Calculated properties

Tl$_2$CdSiS$_4$ (I$\bar{4}$2m, no. 121); r2SCAN+rVV10; principal component of the electric field gradient at the sulfur site 8.49 ×10²¹ V/m²; sulfur electric field gradient (EFG) asymmetry parameter 0.57; abs(C$_Q$) for S 14.3 MHz; highest pure quadrupole resonance frequency of sulfur 7.50 MHz
LaTaN$_2$ (Pnma, no. 62); r²SCAN; g(E$_F$) 0.28 per eV per atom
CoPdTeO$_6$ (P$\bar{3}$1c, no. 163); r2SCAN+U shifted to the HSE06 gap; n$_o$(589 nm) 2.66; refractive index n$_c$ at 589 nm 2.35
Sr$_3$Sc$_4$O$_9$ (P312, no. 149); a learned potential, on a structure that the potential relaxed and DFT didn't; V$_{MLIP}$ (MLIP-relaxed geometry, not DFT-relaxed) 13.80 A^3/atom; ΔE$_f$ with both energy and relaxation from an ML potential instead of DFT -3.548 eV atom⁻¹; energy relative to competing phases from a machine-learning potential, on a geometry optimized with the potential but not with DFT 128 meV/atom
Ni$_5$Ga (Cmmm, no. 65); r²SCAN; μ$_{0M}$ 0.41 T; spin polarization at the Fermi level -50 %
YScAsTe (R3m, no. 160); r²SCAN; average volume per atom 25.0 A^3/atom
Mg$_{15}$BeSn$_{16}$P$_{32}$ (P$\bar{4}$, no. 81); r2SCANh; heat of formation -0.41 eV atom⁻¹
MgYScHfO6 (R3); RPA@r2SCAN; heat of formation -3.63 eV atom⁻¹
cubic LaSb (100)/tetragonal Cr$_5$B$_3$ (112); r2SCAN+rVV10; separation work 2.45 J/m^2; shortest distance across the interface 2.36 Å; contact potential difference V$_{CPD}$ -1.26 eV
Sr$_2$MnNbO$_6$ (I4/mmm, no. 139); r2SCAN+U; ab-plane hole mass 1.9 m0; hole effective mass along c 0.32 m0
Zn$_9$Ga$_2$Al (P4/mmm, no. 123); r²SCAN; principal component of the electric field gradient at the aluminum site -0.24 ×10²¹ V/m²; aluminum electric field gradient (EFG) asymmetry parameter 0.00; abs(C$_Q$) for Al 0.855 MHz; highest pure quadrupole resonance frequency of aluminum 0.257 MHz
BaSc$_2$O(BO$_3$)$_2$ (R32, no. 155); r²SCAN; dimensionless Fröhlich coupling strength for electrons 3.05; polaron binding energy E$_{pol}$ (electron) 180 meV; effective mass of the electron polaron 1.2 m0; Fröhlich electron-phonon coupling parameter for holes 7.11; average LO phonon energy 57 meV